Computed values

* rhombohedral Ta2C (R-3m, No. 166): GGA-PBEsol unit-cell volume (hexagonal axes, 9 atoms) 123.3 Å³, volume per atom 13.70 Å³
* orthorhombic Zr2BeSrN4 (Cmcm, No. 63): r²SCAN unit-cell volume (32 atoms) 392.6 Å³
* tetragonal MoTaN (P4/nmm, No. 129): LDA unit-cell volume 71.89 Å³, number of formula units Z 2
* tetragonal MnZrGe (P4/nmm, No. 129): r²SCAN unit-cell volume 104.7 Å³, number of formula units Z 2, volume per atom 17.45 Å³
* orthorhombic CuCd (Amm2, No. 38): MACE-MPA-0 (machine-learned potential) unit-cell volume (Z = 2) 71.32 Å³
* cubic ZnIr7 (Fm-3m, No. 225): r²SCAN unit-cell volume 451.8 Å³, number of formula units Z 4
* BaSiB2O6 (P21/c): r²SCAN unit-cell volume 458.0 Å³, number of atoms in the cell 40
* monoclinic Ni2CoSi6 (C2/m, No. 12): GGA-PBEsol (remark: doubtful: it relaxed to a cell whose proportions differ from the given one's by over 8%) unit-cell volume (Z = 2) 229.5 Å³
* Na3HF2 (P-3m1): GGA-PBEsol unit-cell volume 76.64 Å³, number of atoms in the cell 6, volume per atom 12.77 Å³
* TaCoNi (Cmcm): SCAN+rVV10 unit-cell volume (12 atoms) 149.7 Å³
* orthorhombic GaInAsSb (Pmm2, No. 25): GGA-PBEsol unit-cell volume 113.6 Å³, number of formula units Z 1
* monoclinic BiCs4SbO5 (Cm, No. 8): r²SCAN unit-cell volume 612.8 Å³, number of formula units Z 2, volume per atom 27.86 Å³
* orthorhombic Ga2Zn2O5 (Cmcm, No. 63): r²SCAN unit-cell volume (72 atoms) 838.1 Å³, volume per atom 11.64 Å³
* rhombohedral Pd4NiCo3 (R-3m, No. 166): EAM (force field) unit-cell volume (hexagonal axes) 317.0 Å³, number of formula units Z 3
* orthorhombic Ti2SiGe (Cmmm, No. 65): r²SCAN unit-cell volume 121.6 Å³, number of formula units Z 2
* cubic ZnTe: GGA-PBE unit-cell volume 234.7 Å³, number of formula units Z 4
* MgHfTe2 (P63/mmc): r²SCAN+rVV10 unit-cell volume 196.9 Å³, number of formula units Z 2
* hexagonal Al3Zn3Ag (P6_3/m, No. 176): r²SCAN unit-cell volume (Z = 2) 218.3 Å³, volume per atom 15.59 Å³
* TeSe2 (R-3m): SevenNet-0+D3(BJ) (machine-learned potential) (remark: doubtful: it relaxed to a cell whose proportions differ from the given one's by over 8%) unit-cell volume (hexagonal axes) 475.4 Å³, number of formula units Z 6, volume per atom 26.41 Å³
* Mo2BC (Cmcm): LAK unit-cell volume 168.8 Å³, number of atoms in the cell 16
* trigonal ScCu3S3 (P-31m, No. 162): r²SCAN unit-cell volume (Z = 2) 226.2 Å³, volume per atom 16.16 Å³
* tetragonal InPd6Mn (I4mm, No. 107): GGA-PBEsol unit-cell volume 240.2 Å³, number of atoms in the cell 16
* orthorhombic BiInAg (Immm, No. 71): PET-OMat-S (machine-learned potential) unit-cell volume 312.6 Å³, number of formula units Z 4
* TiSe2I2 (C2/m): PET-OMat-S+D3(BJ) (machine-learned potential) unit-cell volume 572.4 Å³, number of formula units Z 4
* tetragonal Ge3Sn (P-4m2, No. 115): GFN1-xTB (tight binding) unit-cell volume 209.5 Å³, number of formula units Z 2
* tetragonal PbFe2Si (P4/mmm, No. 123): r²SCAN (remark: doubtful) unit-cell volume 63.36 Å³, number of atoms in the cell 4
* monoclinic Au4V (C2/m, No. 12): HISS unit-cell volume (Z = 2) 173.6 Å³
* tetragonal Ga2NbTiAs2 (P4mm, No. 99): BEEF-vdW unit-cell volume (Z = 1) 104.0 Å³
* tetragonal IrTa (P4/mmm, No. 123): rMS-RPBEl unit-cell volume 31.37 Å³, number of atoms in the cell 2
* hexagonal V2MoB6 (P6/mmm, No. 191): PET-OMAD-S (machine-learned potential) unit-cell volume (Z = 1) 71.78 Å³
* orthorhombic CuYO3 (Pnma, No. 62): r²SCAN unit-cell volume 225.0 Å³, number of formula units Z 4, volume per atom 11.25 Å³
* cubic Al2Ta3C (P4_132, No. 213): PET-OMAD-S (machine-learned potential) unit-cell volume (24 atoms) 347.6 Å³